{"compound": "trigonal CaCrNpO6", "space_group": "P-31c, No. 163", "method": "r²SCAN+U", "V/N [Å^3/atom]": 13.3}
{"compound": "VCo2Ga3", "space_group": "P4/mmm", "method": "r²SCAN", "V/N [Å^3/atom]": 12.6}